Simulation summary

Formula & Symmetry & Method & Result \\
\hline
trigonal Hg2AsI & P3m1 & SevenNet-0 (machine-learned potential) & unit cell volume (4 atoms) 122.5 Å³ \\
tetragonal Ba2NdCu3O6 & P4/mmm & r²SCAN & volume of the unit cell 180.5 Å³; number of atoms in the cell 12 \\